Calculated properties

r2SCAN+rVV10 gives Rb4HgAs2 (space group R-3m) a cell volume per atom of 42 A^3/atom.
HSE06 predicts that AuAg4 (space group I4/m) (at 10 GPa) has a cell volume per atom of 16 A^3/atom.
r²SCAN gives Ni<sub>12</sub>Sn<sub>3</sub>Sb (space group P4/mmm, No. 123) a cell volume per atom of 13 A^3/atom.
r²SCAN predicts that Li<sub>2</sub>NbSbO<sub>6</sub> (space group R3, No. 146) has a cell volume per atom of 10 A^3/atom.